DFT results

Formula	Symmetry	Method	Average volume per atom [Å³ per atom]
Sc2Zn3Ge	Pmc21, No. 26	DFT (r2SCAN)	17.2
Pr3Ga3Ge2O10S3	P-62c, No. 190	vdW-DF3-opt2	15.6
LiLuPtGe	F-43m	optB86b-vdW	16.6
Ag2MnSO6	R3, No. 146	DFT (r2SCAN)	11.2